DFT results

* cubic TaZn₂ (Fd3̄m): DFT-PBE unit cell volume (24 atoms) 358.4 Å³, volume per atom 14.93 Å³
* tetragonal RbCuTaN₂ (P4̄m2): vdW-DF-cx volume of the conventional unit cell (5 atoms) 88.69 Å³
* Cu3In (Pm-3m): r²SCAN+rVV10 unit cell volume (4 atoms) 54.52 Å³
* tetragonal NbCoSi (P4/nmm): DFT-PBEsol cell volume V 79.21 Å³, number of atoms in the cell 6
* hexagonal MnS (P6₃/mmc): r²SCAN+rVV10 unit cell volume (8 atoms) 135.4 Å³
* pyrite-type MnTe₂: OFR2 unit-cell volume (12 atoms) 290.9 Å³
* trirutile MgTa₂O₆: PBE0 unit cell volume (18 atoms) 204.8 Å³
* MgScAl6 (P4/mmm): rev-vdW-DF2 unit cell volume (Z = 1) 139.3 Å³
* tetragonal Na₂HgO₂ (I4/mmm): PET-OMat-S (machine-learned potential) volume of the unit cell (Z = 2) 161.2 Å³, volume per atom 16.12 Å³
* rhombohedral CuHfF₆ (R3̄): PET-OMat-S (machine-learned potential) unit cell volume (hexagonal axes, Z = 3) 362.4 Å³
* perovskite-type LaRh₃B: DFT-PBEsol cell volume V 75.30 Å³, number of formula units Z 1
* orthorhombic HgSO₄ (Pmn2₁): DFT-PBE volume of the conventional unit cell 167.9 Å³, number of atoms in the cell 12
* triclinic P₈Se₁₁O (P1): rev-vdW-DF2 unit-cell volume (20 atoms) 472.5 Å³
* orthorhombic TiOBr (Pmmn): rev-vdW-DF2 unit cell volume (Z = 2) 107.4 Å³, volume per atom 17.90 Å³
* Ta3VMo2 (P4/mmm): HISS+SOC cell volume V 97.68 Å³, number of formula units Z 1
* tetragonal HfCrN (P4/nmm): PET-OMat-S (machine-learned potential) unit-cell volume (6 atoms) 71.94 Å³